- triclinic Cl2 Co3 O10 Si4 (P-1): r2SCAN+U+rVV10 (remark: the magnetic order is undecided) total magnetic moment 9.00 μB/formula unit
- cubic Al3 Ga1 Sb4 (P-43m): r2SCAN+rVV10 total magnetic moment 0.00 μB/formula unit